DFT results

At the r2SCAN+rVV10 level, a TaN(11-20) (P-62m)/MgO(100) (Fm-3m) stack shows a shortest distance across of 2.07 Å.